crystal  symmetry  theory  remark  total spin moment [μB/formula unit]
LuZr2O5F  Imm2  r²SCANh  -  0.00
F5 Li2 Mn1  P1̄  r²SCAN+rVV10  -  4.0
Ge1 O4 V1  I4₁md  WC  other calculations of this phase find no net moment  1.00
Fe6 Ge1 Si1  P4/mmm  DFT (r2SCAN)  -  14.2
C2 N1 Sc1 Ti2  P3m1  DFT (r2SCAN)  -  0.00
S8 Ta1 V1 W2  Pmm2  DFT (r2SCAN)  other calculations of this phase find no net moment  1.84
As2 Ca1 Rh1  Pnma  DFT (r2SCAN)  -  0.00
Nb5 Ru3  Im3̄m  DFT (r2SCAN)  -  0.00
Co1 Si2 Ta1 Zr1  I4̄m2  MS0  another spin order may be lower  1.94
As1 Ge1 O6 Sb1  P312  r²SCAN+rVV10  -  0.00
Na2 Pt9 Tl8  P6/mmm  DFT (r2SCAN)  -  0.00
Co3 Mo1  Pmmn  DFT-PBEsol  another spin order may be lower  1.23
K3U4O13  I4mm  r²SCAN+U  -  0.00
Co5Ni4Cu2Ag  Cm  DFT (r2SCAN)  another spin order may be lower  12.10
TaCO4  P42/mnm  DFT (r2SCAN)  -  0.00
Al3 As2 Cu1 Te2  P4̄m2  r²SCAN+rVV10  -  0.00